crystal	space group	functional	result
tetragonal Al1 Ca1 Rh1 Si2	I-4m2, no. 119	DFT-r2SCAN	unit cell volume (Z = 2) 169.4 Å³
NaLiCo2O4	Pmm2	PET-OMAD-S (machine-learned potential)	unit cell volume 75.96 Å³; number of formula units Z 1